DFT results

Ti2NbSi (P42/n) / DFT (PBEsol) / magnetization M 0.00 μB/atom
RuMg2La4Sr2O12 (I4/mmm) / r2SCAN meta-GGA / magnetization M 0.10 μB/atom
LiAg2NpS4 (P2/m) / r2SCAN meta-GGA / magnetization M 0.00 μB/atom
WCoGe (P-62m), (10-10) surface, 20.7 Å film / DFT-LDA / magnetization M 0.24 μB/atom